Simulation summary

amorphous MoSi (atomic ratio Mo:Si = 77:23) by DFT-r2SCAN (remark: a learned potential made the glass; this method failed its lab check) → total thermal conductivity κ_tot at 600 K 11.7 W/(m K)